Simulation summary

Calculations on BaHfGeO₅ (C2/c, #15) with r2SCAN meta-GGA yield a 4p orbital population per Ge atom (occupied states) of 1.0, a barycentre of the filled part of the Ge 4p band referenced to the valence band edge Ev of -3.82 eV, a 2p orbital population per O atom (occupied states) of 5.1 and a barycentre of the filled part of the O 2p band referenced to the valence band edge Ev of -1.91 eV. Calculations on K₃LiMg₂Cl₈ (P-3m1, #164) with r2SCAN+rVV10 shifted to the HSE06 gap yield a direct absorption onset at α = 1 μm⁻¹ of 6.52 eV, a calculated absorption onset energy minus bandgap of 0.21 eV, a direct absorption onset at α = 10 μm⁻¹ of 7.29 eV, a direct absorption coefficient at 589 nm of 0.00 per μm and an ideal solar conversion efficiency of a 0.5 micron thick PV cell without phonon-assisted absorption of 0.0 %. Calculations on HfCoSi₃ (Cmmm, #65) with r2SCAN meta-GGA yield a 5d orbital population per Hf atom (occupied states) of 3.2, a band center ε_5d − EF of occupied Hf states of -3.07 eV, a 3d orbital population per Co atom (occupied states) of 8.1, a band center ε_3d − EF of occupied Co states of -2.38 eV, a 3p orbital population per Si atom (occupied states) of 2.8 and a band center ε_3p − EF of occupied Si states of -4.41 eV. With DFT (PBEsol), we obtain for L12-ordered CrPt₃ a lowest Γ-point phonon frequency excluding acoustic modes (imaginary reported as negative) of 125.5 cm-1. Calculations on RbNiCoCl₆ (P312, #149) with r2SCAN+U+rVV10 yield a mean Bader charge on rubidium atoms of 0.89 e, a mean Bader charge on nickel atoms of 1.18 e, a mean Bader charge on cobalt atoms of 1.25 e and a mean Bader charge on chlorine atoms of -0.55 e. With DFT-LDA, we obtain for Ga₂AlBAs₄ (P-42m, #111) (remark: without LO-TO splitting) a top zone-centre optical mode of 538 cm-1. Calculations on In₂MoO₄(TeO₃)₂ (P2₁/c, #14) with r2SCAN+rVV10 with HSE06 band edges yield a p-type pinning energy E_pin(p) − E_VBM of 1.54 eV and an n-type doping limit (E_CBM − EF) of 0.77 eV. With r2SCAN meta-GGA, we obtain for KHo(CO₃)₂ (C2/c, #15) a ratio of bulk to shear moduli (K/G) of 2.31, a P-wave velocity VP of 4.96 km s⁻¹, a transverse acoustic velocity of 2.60 km s⁻¹, an average speed of sound of 2.91 km s⁻¹, a TD of 370 K and a minimum lattice thermal conductivity of 1.0 W/m·K. Calculations on O vacancy diffusion in double perovskite calcium magnesium tungstate (ion charge: -2, path: the easiest that leads in all three directions) with r2SCAN on a learned potential's paths yield a migration barrier Em for 3D percolation of 1.48 eV. Calculations on Y₅SiS₄ (I4/m, #87) with DFT (PBEsol) yield a density of 4.718 g/cc, an average distance from each atom to its closest neighbor of 2.753 Å, a lattice parameter along the a axis of 8.748 Å, a unit-cell parameter c of 5.526 Å and an average distance from the Y site to its 6 nearest neighbors of 2.765 Å. Calculations on a random solid solution of Nb₃Te₀.₂₅Sn₀.₇₅ (Pm-3n, #223) with r2SCAN meta-GGA yield an atomic volume of 18.6 Å^3/atom. With r2SCAN+rVV10, we obtain for Li₃ScTi₄Co₂Ni₃Ge₅ (P1, #1) a density of 6.37 g/cc, a formation energy ΔEcp relative to the most competing phases of 20 meV atom⁻¹ and an atomisation energy per atom of 4.71 eV/atom. With HSE06 hybrid DFT, we obtain for Ca₂AlSbO₆ (C2/m, #12) a formation energy per atom of -2.59 eV/atom. Calculations on Hf₃Si₂ in contact with Si(111), with segregated Al with r2SCAN meta-GGA yield an interfacial energy of 0.91 J m-2. With r2SCAN+rVV10, we obtain for Ba4Sr5Au2 (P2/m) an energy of exfoliation of 40.0 meV Å⁻², an E_exfol/atom of 120 meV atom⁻¹, a Fermi-level DOS of the isolated layer of 1.12 per eV per atom, a single-layer work function Φ of 2.53 eV and a single-layer thickness (outermost atoms, center to center) of 14.79 Å. With r2SCAN meta-GGA, we obtain for Fe₅Sn (P-3m1, #164) an ε2^inter(0.5 eV) of 48, an ε2^inter(0.75 eV) of 40, an ε2^inter(1 eV) of 33, an ε2^inter(1.25 eV) of 24, an ε2^inter(1.5 eV) of 23 and an ε2^inter(2 eV) of 15.